compound	space group	method	result
orthorhombic nitrous oxide	Pnma	HSE06 hybrid DFT	computed band gap 7.60 eV
tetragonal intermetallic Au₆Cu	P4/mmm	DFT-LDA	volume 17.4 Å³ per atom